## LaMgBi in I4/mmm
r2SCAN+rVV10 results
V/N: 29 Å^3/atom